- Na2Ce2Cl7 (Imm2): r²SCAN+U electron DOS effective mass 18 m0, effective density of states for electrons at room temperature 1.8e+21 cm⁻³, energy of the next same-spin conduction band above the lowest conduction band 0.09 eV, opposite-spin CB edge relative to the overall CB minimum 0.33 eV, valence-band hole effective mass 36 m0, hole density-of-states effective mass 14 m0
- LuZn3As3 (P63/mmc): DFT (r2SCAN) electron DOS effective mass 2.8 m0, effective density of states for electrons at room temperature 1.2e+20 cm⁻³, ΔE to next CB 0.00 eV, valence-band hole effective mass 0.38 m0, hole density-of-states effective mass 0.64 m0, NV (300 K) 1.3e+19 cm⁻³
- triclinic C10H10Cl2N2O (No. 2): r²SCAN+rVV10 electron DOS effective mass 5.9 m0, effective density of states for electrons at room temperature 3.6e+20 cm⁻³, ΔE to next CB 0.12 eV, valence-band hole effective mass 4.0 m0, hole density-of-states effective mass 5.9 m0, NV (300 K) 3.6e+20 cm⁻³
- monoclinic strontium cerium molybdenum nitride (SrCeMoN4) (No. 11): DFT (r2SCAN) electron DOS effective mass 15 m0, effective density of states for electrons at room temperature 1.5e+21 cm⁻³, ΔE to next CB 0.00 eV, valence-band hole effective mass 2.3 m0, hole density-of-states effective mass 3.7 m0, NV (300 K) 1.8e+20 cm⁻³
- Zn2GaTaN4 (Pmn21): DFT (r2SCAN) electron DOS effective mass 0.60 m0, effective density of states for electrons at room temperature 1.2e+19 cm⁻³, ΔE to next CB 0.65 eV, valence-band hole effective mass 1.6 m0, hole density-of-states effective mass 2.9 m0, NV (300 K) 1.3e+20 cm⁻³
- rhombohedral Lu2GeI2 (No. 166): r²SCAN+rVV10 electron DOS effective mass 1.8 m0, effective density of states for electrons at room temperature 6.2e+19 cm⁻³, ΔE to next CB 2.44 eV, valence-band hole effective mass 0.76 m0, hole density-of-states effective mass 1.7 m0, NV (300 K) 5.7e+19 cm⁻³
- Zn3Mn2O7 (Cmc21): r²SCAN+U electron DOS effective mass 0.70 m0, effective density of states for electrons at room temperature 1.5e+19 cm⁻³, energy of the next same-spin conduction band above the lowest conduction band 0.23 eV, opposite-spin CB edge relative to the overall CB minimum 1.54 eV, valence-band hole effective mass 7.4 m0, hole density-of-states effective mass 7.9 m0
- monoclinic K2Mg2TeO6 (No. 12): DFT (r2SCAN) electron DOS effective mass 0.52 m0, effective density of states for electrons at room temperature 9.4e+18 cm⁻³, ΔE to next CB 2.66 eV, valence-band hole effective mass 5.0 m0, hole density-of-states effective mass 4.7 m0, NV (300 K) 2.6e+20 cm⁻³
- monoclinic praseodymium europium aluminum oxide (Pr3EuAl4O12) (No. 5): DFT (r2SCAN) electron DOS effective mass 8.5 m0, effective density of states for electrons at room temperature 6.2e+20 cm⁻³, energy of the next same-spin conduction band above the lowest conduction band 4.66 eV, opposite-spin CB edge relative to the overall CB minimum 3.92 eV, valence-band hole effective mass 4.6 m0, hole density-of-states effective mass 4.5 m0
- tetragonal ordered CdTe0.2S0.8 (No. 119): r²SCAN+rVV10 electron DOS effective mass 0.13 m0, effective density of states for electrons at room temperature 1.2e+18 cm⁻³, ΔE to next CB 1.68 eV, valence-band hole effective mass 0.62 m0, hole density-of-states effective mass 5.2 m0, NV (300 K) 3e+20 cm⁻³
- Rb3Tb3TeS8 (R-3m): r²SCAN+rVV10 electron DOS effective mass 1.4 m0, effective density of states for electrons at room temperature 4e+19 cm⁻³, ΔE to next CB 0.62 eV, valence-band hole effective mass 1.2 m0, hole density-of-states effective mass 5.2 m0, NV (300 K) 3e+20 cm⁻³
- triclinic rubidium mercury palladium fluoride (RbHgPd2F8) (No. 2): DFT (r2SCAN) electron DOS effective mass 8.0 m0, effective density of states for electrons at room temperature 5.6e+20 cm⁻³, energy of the next same-spin conduction band above the lowest conduction band 1.54 eV, opposite-spin CB edge relative to the overall CB minimum 1.44 eV, valence-band hole effective mass 6.6 m0, hole density-of-states effective mass 5.0 m0
- rhombohedral AgTaO3 (No. 161): DFT (r2SCAN) electron DOS effective mass 1.8 m0, effective density of states for electrons at room temperature 6.2e+19 cm⁻³, ΔE to next CB 1.10 eV, valence-band hole effective mass 2.7 m0, hole density-of-states effective mass 8.1 m0, NV (300 K) 5.7e+20 cm⁻³
- orthorhombic Na5NbS4Cl2 (No. 38): r²SCAN+rVV10 electron DOS effective mass 2.0 m0, effective density of states for electrons at room temperature 7.1e+19 cm⁻³, ΔE to next CB 0.00 eV, valence-band hole effective mass 1.4 m0, hole density-of-states effective mass 2.8 m0, NV (300 K) 1.2e+20 cm⁻³
- orthorhombic rubidium uranium tungsten oxide (RbUWO6) (No. 74): r²SCAN+U electron DOS effective mass 1.9 m0, effective density of states for electrons at room temperature 6.5e+19 cm⁻³, energy of the next same-spin conduction band above the lowest conduction band 0.00 eV, hole density-of-states effective mass 38 m0, NV (300 K) 5.9e+21 cm⁻³, energy separation to the next valence band of the same spin 0.00 eV
- orthorhombic Ba2Ag2ZnO2Se2 (No. 64): DFT (r2SCAN) electron DOS effective mass 0.28 m0, effective density of states for electrons at room temperature 3.8e+18 cm⁻³, ΔE to next CB 1.16 eV, valence-band hole effective mass 0.94 m0, hole density-of-states effective mass 2.2 m0, NV (300 K) 8e+19 cm⁻³
- triclinic thallium strontium osmium oxide (TlSr2OsO6) (No. 1): DFT (r2SCAN) electron DOS effective mass 4.2 m0, effective density of states for electrons at room temperature 2.1e+20 cm⁻³, energy of the next same-spin conduction band above the lowest conduction band 0.04 eV, opposite-spin CB edge relative to the overall CB minimum 0.08 eV, valence-band hole effective mass 4.4 m0, hole density-of-states effective mass 4.1 m0
- triclinic C7H6O4 (No. 2): r²SCAN+rVV10 electron DOS effective mass 2.8 m0, effective density of states for electrons at room temperature 1.2e+20 cm⁻³, ΔE to next CB 0.14 eV, valence-band hole effective mass 5.0 m0, hole density-of-states effective mass 4.5 m0, NV (300 K) 2.4e+20 cm⁻³
- FeAs4 (C2221): DFT (r2SCAN) electron DOS effective mass 2.0 m0, effective density of states for electrons at room temperature 7e+19 cm⁻³, ΔE to next CB 0.07 eV, valence-band hole effective mass 1.5 m0, hole density-of-states effective mass 2.9 m0, NV (300 K) 1.2e+20 cm⁻³
- monoclinic sodium terbium dysprosium oxide (Na3TbDy2O6) (No. 12): DFT (r2SCAN) electron DOS effective mass 0.44 m0, effective density of states for electrons at room temperature 7.2e+18 cm⁻³, ΔE to next CB 1.39 eV, valence-band hole effective mass 3.0 m0, hole density-of-states effective mass 9.0 m0, NV (300 K) 6.7e+20 cm⁻³
- tetragonal AlSbO4 (No. 109): DFT (r2SCAN) electron DOS effective mass 0.33 m0, effective density of states for electrons at room temperature 4.7e+18 cm⁻³, ΔE to next CB 2.35 eV, valence-band hole effective mass 1.5 m0, hole density-of-states effective mass 1.4 m0, NV (300 K) 4.4e+19 cm⁻³
- NaLiRuO3 (C2/m): DFT (r2SCAN) electron DOS effective mass 20 m0, effective density of states for electrons at room temperature 2.3e+21 cm⁻³, energy of the next same-spin conduction band above the lowest conduction band 0.00 eV, valence-band hole effective mass 15 m0, hole density-of-states effective mass 14 m0, NV (300 K) 1.4e+21 cm⁻³
- orthorhombic Rb4OBrCl (No. 63): r²SCAN+rVV10 electron DOS effective mass 0.43 m0, effective density of states for electrons at room temperature 7.2e+18 cm⁻³, ΔE to next CB 1.61 eV, valence-band hole effective mass 1.4 m0, hole density-of-states effective mass 5.8 m0, NV (300 K) 3.5e+20 cm⁻³
- C8H4N8Tl2 (C2/c): r²SCAN+rVV10 electron DOS effective mass 5.3 m0, effective density of states for electrons at room temperature 3.1e+20 cm⁻³, ΔE to next CB 0.00 eV, valence-band hole effective mass 4.6 m0, hole density-of-states effective mass 7.0 m0, NV (300 K) 4.6e+20 cm⁻³